antimony pentoxide in C2/c, holes in the valence band
functional: r²SCAN with spin–orbit coupling
remark: The undoped crystal's own electrons and holes change the coefficient by 10 μV/K or more up to 10¹⁸ per cm³ at 900 K, and the second set's often at heavier doping and lower temperature too. Those values hang on the gap, and on giving electrons and holes the same relaxation time. r2SCAN usually makes a gap too narrow. HSE06 gives these bands a gap of 2.34 eV
maximum S²σ/τ at 300 K: 16 ×10¹⁰ W/(m K² s)
maximum S²σ/τ at 600 K: 24 ×10¹⁰ W/(m K² s)
maximum S²σ/τ at 900 K: 26 ×10¹⁰ W/(m K² s)

GaGe2Na5 in P21/m, holes in the valence band
functional: HSE06 with spin–orbit coupling
largest ratio of power factor to scattering time at 300 K with a thermopower of at least 100 μV/K in magnitude: 10 ×10¹⁰ W/(m K² s)